DFT results

formula & symmetry & measured & method & vibrational entropy (50 K) [J/(mol K)] & vibrational entropy (100 K) [J/(mol K)] & vibrational entropy (200 K) [J/(mol K)] & vibrational entropy (298 K) [J/(mol K)] & vibrational entropy (600 K) [J/(mol K)] & vibrational entropy (1000 K) [J/(mol K)] \\
\hline
BeZnGe2As4 & I-4 & - & r2SCAN meta-GGA & 22.4 & 74.4 & 167.2 & 234.4 & 366.4 & 466.4 \\
NaSm2IrO6 & P21/c & - & r2SCAN meta-GGA & 19 & 61 & 148 & 220 & 374 & 496 \\
monoclinic Li2Mn(SO4)2 & - & - & r²SCAN+U & 16 & 58 & 146 & 221 & 395 & 545 \\
Fe2TiO4 & C2/c & Fe2TiO4 (ulvöspinel, Fd-3m): standard entropy 180.4 J/(mol K) (298.15 K) & r²SCAN+U & 7.7 & 32.2 & 88.2 & 137.9 & 244.3 & 329.7 \\
Mg3Ni3MnO8 & R-3m & - & r²SCAN+U & 4 & 34 & 132 & 231 & 454 & 636 \\
AgRuTeO6 & P-31c & - & r2SCAN meta-GGA & 18.0 & 54.0 & 124.2 & 184.5 & 318.6 & 427.5 \\
Ba2SrRhO6 & C2/m & - & r2SCAN meta-GGA & 34 & 94 & 196 & 273 & 431 & 554 \\
K2Pd3Se4 & Fddd & - & r²SCAN+rVV10 & 57.6 & 146.7 & 276.3 & 360.0 & 513.9 & 627.3 \\
LaScF6 & Fm-3m & - & r2SCAN meta-GGA & 36.8 & 93.6 & 184.0 & 250.4 & 380.0 & 479.2 \\
InSbTe3 & R3m & - & r²SCAN+rVV10 & 49.5 & 112.5 & 192.0 & 240.0 & 326.5 & 390.0 \\
EuDy2S4 & Pnma & - & r2SCAN meta-GGA & 30.1 & 86.1 & 177.1 & 240.1 & 357.7 & 445.9 \\
Y2ScSbO7 & Imma & - & r2SCAN meta-GGA & 12 & 50 & 136 & 212 & 377 & 510 \\